Computed values

MnGa2Al6 in P-62c by SCAN (remark: doubtful: it includes the strain energy of another functional's geometry) -> energy relative to the P-62m order with 0% unlike pairs 65.67 meV/atom